First-principles data

- ScYSbSe (space group R3m): r2SCAN+rVV10 density of states at the Fermi energy including spin-orbit interaction 0.46 per eV per atom
- SnInCu₄Mn₂ (space group R3̄m): r2SCAN meta-GGA density of states at the Fermi energy including spin-orbit interaction 0.25 per eV per atom
- Ir₉NiCr₂ (space group P4/mmm): r2SCAN meta-GGA density of states at the Fermi energy including spin-orbit interaction 0.81 per eV per atom, binding energy per atom relative to free atoms (SOC included) 5.91 eV atom⁻¹
- CaPt2Zn3 (space group Cmcm): r2SCAN meta-GGA density of states at the Fermi energy including spin-orbit interaction 0.30 per eV per atom, binding energy per atom relative to free atoms (SOC included) 3.45 eV atom⁻¹
- Al₇Ir₅Y₆ (space group P6₃/mcm): r2SCAN meta-GGA density of states at the Fermi energy including spin-orbit interaction 0.46 per eV per atom, binding energy per atom relative to free atoms (SOC included) 5.52 eV atom⁻¹
- GaAu₆Y₂ (space group P3̄m1): r2SCAN meta-GGA density of states at the Fermi energy including spin-orbit interaction 0.38 per eV per atom
- IrNb₈ (space group Fmmm): r2SCAN meta-GGA density of states at the Fermi energy including spin-orbit interaction 0.81 per eV per atom, binding energy per atom relative to free atoms (SOC included) 6.57 eV atom⁻¹
- IrRh₃Y₂Ge₄ (space group P4̄m2): r2SCAN meta-GGA density of states at the Fermi energy including spin-orbit interaction 0.45 per eV per atom
- IrCuBi₂O₈ (space group Cmmm): r2SCAN meta-GGA density of states at the Fermi energy including spin-orbit interaction 0.19 per eV per atom
- Nb₃Ta₂B₆ (space group Cmmm): r2SCAN meta-GGA density of states at the Fermi energy including spin-orbit interaction 0.25 per eV per atom, binding energy per atom relative to free atoms (SOC included) 7.33 eV atom⁻¹
- IrSrGe (space group P2₁3): r2SCAN meta-GGA density of states at the Fermi energy including spin-orbit interaction 0.69 per eV per atom
- SnNi₂Pr₂ (space group Immm): r2SCAN meta-GGA density of states at the Fermi energy including spin-orbit interaction 0.67 per eV per atom